crystal; space group; functional; average partial charge on cerium by Bader partitioning [e]; average partial charge on nickel by Bader partitioning [e]; average partial charge on tin by Bader partitioning [e]
CeNiSn3; Cmmm; DFT-r2SCAN; 1.42; -0.60; -0.27